DFT results

N-Nb2O5 [C2/m] / a calculation of effective masses (r²SCAN on HSE06's structure, without spin-orbit coupling) (remark: or more) / effective hole mass mh* along the direction of largest mass 50 m0